Calculated properties

Ni2PtCu in I4/mmm | r2SCAN | Ni 3d orbital occupancy per atom 8.8 | occupied Ni 3d band center relative to the Fermi level -1.92 eV | Pt 5d orbital occupancy per atom 9.1 | occupied Pt 5d band center relative to the Fermi level -3.82 eV | Cu 3d orbital occupancy per atom 9.7 | occupied Cu 3d band center relative to the Fermi level -2.83 eV
MgInIO6 in P-31c | r2SCAN | O 2p orbital occupancy per atom 5.0 | occupied O 2p band center relative to the valence band maximum -2.35 eV
Ag2HgSnTeSe3 in Cm | r2SCAN+rVV10 | Sn 5p orbital occupancy per atom 2.1 | Te 5s orbital occupancy per atom 1.8 | occupied Te 5s band center relative to the Fermi level -11.46 eV | Te 5p orbital occupancy per atom 4.6 | occupied Te 5p band center relative to the Fermi level -2.72 eV | Se 4p orbital occupancy per atom 4.7
SnGeSe2 in R3m | r2SCAN+rVV10 | Se 4p orbital occupancy per atom 4.4 | occupied Se 4p band center relative to the valence band maximum -3.75 eV
scheelite RaMoO4 | r2SCAN | Mo 4d orbital occupancy per atom 3.4 | occupied Mo 4d band center relative to the valence band maximum -3.18 eV | O 2p orbital occupancy per atom 4.9 | occupied O 2p band center relative to the valence band maximum -1.52 eV
VTe4 in P4/nbm | r2SCAN+rVV10 | V 3d orbital occupancy per atom 3.9 | occupied V 3d band center relative to the Fermi level -1.73 eV | Te 5s orbital occupancy per atom 1.9 | occupied Te 5s band center relative to the Fermi level -11.46 eV | Te 5p orbital occupancy per atom 4.2 | occupied Te 5p band center relative to the Fermi level -3.15 eV
Ir2TiSn in I4/mmm | r2SCAN | Sn 5p orbital occupancy per atom 2.9 | occupied Sn 5p band center relative to the Fermi level -5.04 eV
La4Ir3Ga in Pmm2 | r2SCAN | La 5d orbital occupancy per atom 2.1 | occupied La 5d band center relative to the Fermi level -2.35 eV | La 4f orbital occupancy per atom 0.2 | occupied La 4f band center relative to the Fermi level -1.76 eV | Ir 5d orbital occupancy per atom 8.1 | occupied Ir 5d band center relative to the Fermi level -2.27 eV
Hf2CuAuGa2 in P3m1 | r2SCAN | Ga 4s orbital occupancy per atom 1.1 | occupied Ga 4s band center relative to the Fermi level -7.25 eV | Ga 4p orbital occupancy per atom 2.6 | occupied Ga 4p band center relative to the Fermi level -3.25 eV
ScCuAg2 in I-4m2 | r2SCAN | Sc 3d orbital occupancy per atom 1.9 | occupied Sc 3d band center relative to the Fermi level -2.20 eV | Cu 3d orbital occupancy per atom 9.8 | occupied Cu 3d band center relative to the Fermi level -2.88 eV | Ag 4d orbital occupancy per atom 9.8 | occupied Ag 4d band center relative to the Fermi level -5.34 eV
Zr3CoNiCuAl3 in P-6 | r2SCAN | Zr 4d orbital occupancy per atom 3.1 | occupied Zr 4d band center relative to the Fermi level -2.25 eV | Co 3d orbital occupancy per atom 7.9 | occupied Co 3d band center relative to the Fermi level -2.04 eV | Ni 3d orbital occupancy per atom 8.9 | occupied Ni 3d band center relative to the Fermi level -2.36 eV
CaPd6In in P-6m2 | r2SCAN | Pd 4d orbital occupancy per atom 9.5 | occupied Pd 4d band center relative to the Fermi level -2.30 eV | In 5s orbital occupancy per atom 1.1 | occupied In 5s band center relative to the Fermi level -6.08 eV | In 5p orbital occupancy per atom 2.0 | occupied In 5p band center relative to the Fermi level -3.34 eV
Y2ZnCrO6 in P-1 | r2SCAN+U | O 2p orbital occupancy per atom 5.0 | occupied O 2p band center relative to the valence band maximum -2.93 eV
LaCe2PbSn6 in Cmmm | r2SCAN | La 5d orbital occupancy per atom 2.4 | occupied La 5d band center relative to the Fermi level -2.72 eV | La 4f orbital occupancy per atom 0.2 | occupied La 4f band center relative to the Fermi level -1.13 eV | Ce 5d orbital occupancy per atom 2.3 | occupied Ce 5d band center relative to the Fermi level -2.25 eV
LiYbP4O12 in C2/c | r2SCAN | O 2p orbital occupancy per atom 5.0 | occupied O 2p band center relative to the valence band maximum -2.81 eV
Li3Ca3Bi2Sb in P-62m | r2SCAN+rVV10 | Bi 6s orbital occupancy per atom 1.8 | occupied Bi 6s band center relative to the valence band maximum -10.19 eV | Bi 6p orbital occupancy per atom 4.9 | occupied Bi 6p band center relative to the valence band maximum -1.59 eV | Sb 5s orbital occupancy per atom 1.7 | occupied Sb 5s band center relative to the valence band maximum -8.68 eV